{"formula": "LaMn2Ge2H", "sg": "I4mm", "xc": "r²SCAN", "density [g/cm³]": 6.50, "energy above competing phases [meV/atom]": 69, "cohesive energy [eV/atom]": 3.90, "states at Fermi level [per eV per atom]": 0.18}
{"formula": "ordered Ga0.8Al0.2Sb", "sg": "R3m", "case": "substitutional carbon on the antimony site (CSb), site 3a at 0 0 0.85", "xc": "r2SCAN+rVV10 with HSE06 band edges", "transition level above valence band (0/-1) [eV]": 0.02, "transition level below conduction band (0/-1) [eV]": 0.94}
{"formula": "V5Mo7", "sg": "C2/m", "xc": "PBEsol", "density of states within about 0.4 eV of the Fermi level [states/eV per atom]": 0.682, "shear modulus (Hill average) [GPa]": 95.84, "Young's modulus (Hill average) [GPa]": 254.7, "Poisson's ratio (Hill average)": 0.329, "longitudinal speed of sound in a polycrystal [km/s]": 6.469, "transverse speed of sound in a polycrystal [km/s]": 3.266}
{"formula": "Ho3CuSiS7", "sg": "P63", "xc": "r2SCAN shifted to the HSE06 gap", "remark": "4f levels left out", "onset of direct absorption at 1 per μm [eV]": 3.25, "computed onset above band gap [eV]": 0.48, "onset of direct absorption at 10 per μm [eV]": 3.81, "direct absorption at 589 nm [per μm]": 0.00, "efficiency of an ideal solar cell 0.5 μm thick by direct absorption [%]": 2.4}
{"formula": "MgZn2In2Se6", "sg": "P1", "case": "-1% biaxial strain in the (100) plane", "xc": "PBEsol", "energy relative to the unstrained cell [meV/atom]": 1.096, "mean in-plane stress, positive in tension [GPa]": -0.684}
{"formula": "Cd4OF6", "sg": "P42/nmc", "case": "holes", "xc": "HSE06+SOC", "remark": "The holes are so heavy that they may hop rather than move in bands, which the calculation assumes", "Seebeck coefficient at 600 K (doping 1e+18 per cm³) [μV/K]": 841, "Seebeck coefficient at 600 K (doping 1e+19 per cm³) [μV/K]": 643, "Seebeck coefficient at 600 K (doping 1e+20 per cm³) [μV/K]": 444, "Seebeck coefficient at 600 K (doping 1e+21 per cm³) [μV/K]": 245}
{"formula": "AgMgF3", "sg": "Pnma", "xc": "r²SCAN", "electron Frohlich coupling": 3.39, "electron polaron binding [meV]": 158, "electron polaron mass [m_e]": 1.0, "mean longitudinal polar phonon [meV]": 44}
{"formula": "CsCr5Se8", "sg": "C2/m", "xc": "r²SCAN", "magnetic moment [μB per atom]": 1.07}
{"formula": "ordered Cs0.6Rb0.4I", "sg": "C2/m", "xc": "r2SCAN+rVV10", "electron density of states mass [m_e]": 0.35, "effective density of conduction states at 300 K [per cm³]": 5.1e+18, "distance to the next conduction band [eV]": 0.76, "hole mass [m_e]": 2.9, "hole density of states mass [m_e]": 5.3, "effective density of valence states at 300 K [per cm³]": 3e+20}
{"formula": "Sr2Fe2OSe2F2", "sg": "I4/mmm", "xc": "r²SCAN", "volume [Å³ per atom]": 17.2}
{"formula": "Ba3Zr2O7", "sg": "I4/mmm", "case": "substitutional aluminum on the zirconium site (AlZr), in the growth that favours it most", "xc": "r2SCAN with HSE06 band edges", "remark": "further charges may be stable", "formation energy with Fermi level in mid gap [eV]": 0.25}
{"formula": "Ti2PSe", "sg": "R3m", "xc": "r²SCAN", "resistivity times mean free path along worst axis [×10⁻¹⁶ Ω m²]": 13.3}
{"formula": "Al(001)/K-ended KMgF3(001) interface", "xc": "r2SCAN+rVV10", "remark": "the interface didn't stay intact", "spacing [Å]": 2.59}
{"formula": "Cr2FeIr3", "sg": "Cmmm", "xc": "r²SCAN", "mean Bader charge (Cr) [e]": 0.99, "mean Bader charge (Fe) [e]": 0.63, "mean Bader charge (Ir) [e]": -0.87}
{"formula": "manganic sulfate", "sg": "C2/c", "xc": "r2SCAN+U", "nearest neighbours (S–O) [Å]": 1.42, "nearest neighbours (Mn–O) [Å]": 1.91}
{"formula": "HfZr2", "sg": "P6/mmm", "case": "(10-10) surface, 8.6 Å film", "xc": "r²SCAN", "surface energy [J/m²]": 2.12}